Calculated properties

| Compound | Space group | Functional | Result |
|---|---|---|---|
| quadruple perovskite Fe4Cu3TmO12 | - | r2SCAN+U | largest spin moment within a sphere without 4f moments 3.89 μB |
| MnNdB4 | Pbam | r²SCAN | largest spin moment within a sphere without 4f moments 2.55 μB; best other order less best altermagnet -7.4 meV per magnetic atom |
| AlNiSm3S7 | P6_3 | r²SCAN | largest spin moment within a sphere without 4f moments 1.38 μB; mean spin splitting in the top 1 eV of filled states 0.022 eV; mean spin splitting in the bottom 1 eV of empty states 0.009 eV; best other order less best altermagnet 0.0 meV per magnetic atom |
| OsNd2LiO6 | P2_1/c | r²SCAN | largest spin moment within a sphere without 4f moments 1.34 μB; best other order less best altermagnet -1.6 meV per magnetic atom |